formula & space group & case & method & lowest q = 0 optical phonon frequency ν$_{opt}$ (minus sign if imaginary) [cm^-1] \\
\hline
tetragonal FrRb$_2$TaO$_4$ & #121 & same cell size and shape as FrK$_2$TaO$_4$ & PET-MAD-S 1.6 (machine-learned potential) & -68.79 \\